Crystal	Symmetry	Method	Result
Ca$_{3}$Cu$_{2}$Zn$_{2}$P$_{4}$ (calcium copper zinc phosphide)	P-3m1, no. 164	PET-MAD-S 1.6 (machine-learned potential)	unit-cell volume 205.0 Å³; number of atoms in the cell 11; volume per atom 18.64 Å³
cubic Ca$_{3}$PCl$_{3}$	-	r²SCAN+rVV10	unit-cell volume 180.8 Å³; number of formula units Z 1
SbAsSe4	P21	r²SCAN+rVV10	unit-cell volume 645.6 Å³; number of atoms in the cell 24
AlB2-type VB2	P6/mmm	r²SCANh	unit-cell volume 23.01 Å³; number of atoms in the cell 3
rubidium tetraselenotungstate (Rb$_{2}$WSe$_{4}$)	Pnma, no. 62	r²SCAN+rVV10	unit-cell volume (Z = 4) 922.9 Å³
orthorhombic tridymite (SiO2)	C2221	Vashishta (force field)	unit-cell volume (Z = 8) 345.0 Å³; volume per atom 14.37 Å³
Sn6GeSi5	P3m1	r2SCAN	unit-cell volume 328.5 Å³; number of atoms in the cell 12
W$_{2}$TiC$_{2}$Si	Amm2, no. 38	MACE-MPA-0 (machine-learned potential)	unit-cell volume (Z = 2) 148.7 Å³
zinc oxide (ZnO)	-	PBEsol	unit-cell volume (Z = 2) 47.43 Å³; volume per atom 11.86 Å³
C14 YOs$_{2}$	P6$_{3}$/mmc, no. 194	PET-OMat (a learned potential that was trained on PBE), at its own relaxed structure and not DFT's	unit-cell volume (Z = 4) 217.9 Å³
hexagonal FeInO$_{3}$	-	r²SCAN+U	unit-cell volume 118.2 Å³; number of atoms in the cell 10
ZrVC	P21/m	r²SCAN+SOC	unit-cell volume (6 atoms) 85.74 Å³; volume per atom 14.29 Å³